Simulation summary

[SevenNet-l3i5 (machine-learned potential)] Zr2Ni2Sn (space group Cmmm): unit cell volume (10 atoms) = 177.2 Å³, volume per atom = 17.72 Å³
[MACE-MPA-0 (machine-learned potential)] orthorhombic AlAuV4B2 (space group #38): unit cell volume (16 atoms) = 206.4 Å³, volume per atom = 12.90 Å³